DFT results

r2SCAN meta-GGA gives K<sub>3</sub>EuV<sub>2</sub>O<sub>8</sub> (space group P2<sub>1</sub>/m) an electron DOS mass m<sub>de</sub> of 8.3 m₀, an effective conduction band density of states (300 K) of 6e+20 per cm³, a ΔE to next CB (same spin) of 0.00 eV, an absolute energy difference between the majority- and minority-spin conduction band edges of 3.24 eV, an effective hole mass of 13 m₀ and a m*<sub>DOS</sub>,h of 6.4 m₀.
HSE06 hybrid DFT predicts that Ca5CuV3O13 (space group P63/m) has a calculated electronic band gap of 3.32 eV.
DFT (PBEsol) predicts that Cu3AsS4 (space group P-43m) (-1% uniaxial strain along [110]) has a lowest zone-center optical phonon frequency (negative if imaginary) of 79.61 cm^-1.
r2SCAN meta-GGA predicts that Sr<sub>2</sub>Au<sub>3</sub>ZnGa<sub>4</sub> (space group P-4m2) has a stiffness matrix element C<sub>11</sub> of 117 GPa, a stiffness matrix element C<sub>12</sub> of 37.9 GPa, a stiffness matrix element C<sub>13</sub> of 64.1 GPa, a stiffness matrix element C<sub>33</sub> of 106 GPa, a stiffness matrix element C<sub>44</sub> of 26.1 GPa and a stiffness matrix element C<sub>66</sub> of 20.8 GPa.
r2SCAN meta-GGA predicts that Sc<sub>6</sub>RuGa<sub>5</sub> (space group Cmmm) has an interband contribution to ε<sub>2</sub> at 0.5 eV of 32, an interband contribution to ε<sub>2</sub> at 0.75 eV of 32, an interband contribution to ε<sub>2</sub> at 1 eV of 30, an interband contribution to ε<sub>2</sub> at 1.25 eV of 39, an interband contribution to ε<sub>2</sub> at 1.5 eV of 36 and an interband contribution to ε<sub>2</sub> at 2 eV of 24.
r2SCAN+rVV10 gives C<sub>12</sub>H<sub>26</sub>S<sub>2</sub> (space group P-1) a ΔE<sub>hull</sub> of 40 meV per atom, an atomization energy per atom of 4.15 eV per atom and a mass density of 1.23 g/cm³.
r2SCAN meta-GGA predicts that MgScHfS4 (space group Imma) has an unscreened free-carrier plasma energy ħω_p of 2.86 eV, a minimum unscreened ħω_p over polarizations of 2.37 eV, a lowest-energy plasmon of 1.52 eV, a width of the transparency window above the plasmon of 1.49 eV, an absorptance averaged over the solar spectrum in the opaque limit of 72 % and a T<sub>lum</sub> (film thickness 10 nm) of 92 %.
HSE06 hybrid DFT gives the yttrium vacancy in trigonal YOF a (2+/1+) double donor level above the valence band of 0.86 eV and a (2+/1+) double donor level below the conduction band of 5.79 eV.
r2SCANh predicts that Ag8Al7CrO16 (space group P-3m1) has a largest atom-resolved magnetic moment of 2.43 μB, a magnetisation μ<sub>0M</sub> of 0.00 T and a lowest energy among non-FM spin configurations, referenced to FM of -3 meV per magnetic atom.
r2SCAN+rVV10 predicts that Mo<sub>2</sub>S<sub>5</sub> (space group Cmcm) has a largest atom-resolved magnetic moment of 0.61 μB, a magnetisation μ<sub>0M</sub> of 0.00 T, a magnitude of the spin polarization at the Fermi level of 0.00 % and a lowest energy among non-FM spin configurations, referenced to FM of -26 meV per magnetic atom.
r2SCAN meta-GGA gives Fe2B7 (space group Pbam) a CIELAB lightness L* of 74, a CIE a* of -1, a CIELAB b* (+ yellow, − blue) of 4 and a C*<sub>ab</sub> of 4.
r2SCAN shifted to the HSE06 gap gives Sr2Cu(AsO4)2 (space group C2/m) a refractive index n (λ → ∞) of 1.68, a high-frequency relative permittivity of 2.82, a refractive index at 589 nm of 1.70, an optical anisotropy Δn in the long-wavelength limit of 0.054, a birefringence at a wavelength of 589 nm of 0.069 and an Abbe number of 43.
r2SCAN meta-GGA gives N-Nb<sub>2</sub>O<sub>5</sub> (space group C2/m) (+1.5% (100) biaxial strain) an electron effective mass m* of 0.68 m₀. As measured, unstrained Nb2O5 (phase not stated) has an electron mass of 3 m_e (density-of-states).
r2SCAN+rVV10 predicts that KUSe<sub>4</sub> (space group C2/m) has an E<sub>form</sub> of -1.17 eV per atom.
HSE06 hybrid DFT predicts that KLiTiS<sub>3</sub> (space group C2/c) has a calculated electronic band gap of 2.04 eV.
r2SCAN+U predicts that CaFe<sub>2</sub>(P<sub>2</sub>O<sub>7</sub>)<sub>2</sub> (space group P-1) (absolute temperature 300 K) has a grain-interior phonon thermal conductivity parallel to a at 100 nm grain size of 2.3 W/m-K, an intragrain lattice thermal conductivity along b for a grain size of 100 nm of 2.5 W/m-K and a κ<sub>L</sub> along c in a single 100 nm grain of 1.9 W/m-K.
HSE06 with spin–orbit coupling gives positive charge carriers (holes) in rhombohedral perovskite LaAlO<sub>3</sub> a Seebeck coefficient at 300 K and a carrier concentration of 1e+18 cm⁻³ of 732 μV K⁻¹, a Seebeck coefficient at 300 K and a carrier concentration of 1e+19 cm⁻³ of 534 μV K⁻¹, a Seebeck coefficient at 300 K and a carrier concentration of 1e+20 cm⁻³ of 338 μV K⁻¹ and a Seebeck coefficient at 300 K and a carrier concentration of 1e+21 cm⁻³ of 161 μV K⁻¹.
r2SCAN meta-GGA gives Ba<sub>2</sub>IrCuGa<sub>6</sub> (space group R-3m) a Ba 5d partial density of states at the Fermi level per eV per Ba atom of 0.33, an Ir 5d partial density of states at the Fermi level per eV per Ir atom of 0.63, a Cu 3d partial density of states at the Fermi level per eV per Cu atom of 0.11, a Ga 4s partial density of states at the Fermi level per eV per Ga atom of 0.060 and a Ga 4p partial density of states at the Fermi level per eV per Ga atom of 0.36.
GW (G0W0@HSE06) gives C<sub>4</sub>H<sub>6</sub>N<sub>2</sub>Te<sub>2</sub>Ge (space group Pmmn) (under 1 GPa) a calculated E<sub>g</sub> (direct) of 4.891 eV.
r2SCAN meta-GGA gives SrV3O9 (space group C2221) an electron DOS mass m<sub>de</sub> of 3.5 m₀, an effective conduction band density of states (300 K) of 1.6e+20 per cm³, a ΔE to next CB (same spin) of 0.00 eV, an absolute energy difference between the majority- and minority-spin conduction band edges of 2.53 eV, an effective hole mass of 4.5 m₀ and a m*<sub>DOS</sub>,h of 4.6 m₀.
r2SCAN meta-GGA predicts that Rb<sub>2</sub>AgPdF<sub>6</sub> (space group Fm-3m) has a real part ε<sub>1</sub> of the complex permittivity for 633 nm light of 3.1 and an imaginary part of the dielectric function at 633 nm of 0.49.
r2SCAN meta-GGA gives GaW4S8 (space group F-43m) a logarithmic derivative of the magnetic moment with respect to volume of 0.19 and a bulk modulus of 108 GPa.
r2SCAN meta-GGA predicts that Sc5PS5 (space group C2/m) has an average net Bader charge per Sc atom of 1.75 e, an average net Bader charge per P atom of -1.86 e and an average net Bader charge per S atom of -1.38 e.
HSE06 hybrid DFT predicts that CoSi (space group Immm) has a lowest zone-center optical phonon frequency (negative if imaginary) of 190.1 cm^-1.
r2SCAN shifted to the HSE06 gap gives pyrochlore Y<sub>2</sub>Pt<sub>2</sub>O<sub>7</sub> a refractive index n (λ → ∞) of 2.36, a high-frequency relative permittivity of 5.55, a refractive index at 589 nm of 2.45, an Abbe number of 20, a photon energy hν at the 1 per micron onset of direct absorption of 3.71 eV and a calculated blueshift of the absorption onset from the bandgap of 0.56 eV.
r2SCAN with spin–orbit coupling gives HfFePdAl (space group F-43m) a local orbital moment on Pd for spin quantisation along the c axis of 0.016 μB and a Pd orbital moment for magnetization along the a axis of 0.002 μB.
HSE06 hybrid DFT gives CaCo<sub>2</sub>Sb<sub>2</sub>(1 0 1) (space group I4/mmm) (film 11.8 angstroms in thickness) a magnetic moment per atom of 0.72 μ_B/atom.
r2SCAN+DMFT at 600 K with a fixed double counting gives Ti4Mo (space group I4/m) (double counting: fixed, bands: r2scan, kelvin: 600) a smaller of the magnetic-ion shares of the valence and conduction band edge states in DMFT, taken as 0 when no gap exists or a wide band sets it of 0.00 %.
r2SCAN+rVV10 predicts that Cd<sub>2</sub>SnSiAs<sub>4</sub> (space group I-4) has a magnitude of e²qQ/h at the As site of 104 MHz and a highest-frequency As NQR line of 57.4 MHz.
r2SCAN meta-GGA predicts that SrAg<sub>5</sub>Zn<sub>2</sub> (space group Immm) has an electric field gradient (EFG) V<sub>zz</sub> at strontium nuclei of -3.96 ×10²¹ V/m², an EFG asymmetry parameter η at the Sr site of 0.33, a magnitude of e²qQ/h at the Sr site of 29.2 MHz, a highest-frequency Sr NQR line of 4.82 MHz, an electric field gradient (EFG) V<sub>zz</sub> at zinc nuclei of 2.57 ×10²¹ V/m² and an EFG asymmetry parameter η at the Zn site of 0.70.
derived from the RPA on the spins' coupling (on r2SCAN+U's orbitals) gives LiCrGe<sub>2</sub>O<sub>6</sub> (space group C2/c) (remark: too small to rank the orders) an E<sub>FM</sub> − E<sub>AFM</sub> for the lowest antiparallel configuration (RPA) of 0.0 meV per magnetic atom.
r2SCAN+rVV10 gives the 121Sb Mössbauer resonance in Ca<sub>3</sub>Au<sub>2</sub>Sb<sub>2</sub> (space group C2/m) a Sb isomer shift relative to InSb of 0.48 mm/s, a Mössbauer quadrupole coupling of antimony of -12.10 mm/s, an electric field gradient (EFG) V<sub>zz</sub> at antimony nuclei of 27.6 ×10²¹ V/m² and an EFG asymmetry parameter η at the Sb site of 0.65.